Simulation summary

formula & symmetry & theory & unit cell volume (hexagonal axes) [Å³] & number of atoms in the cell & volume per atom [Å³] \\
\hline
HgZn4Te5 & R3m & HSE06+D3 & 861.6 & 30 & 28.72 \\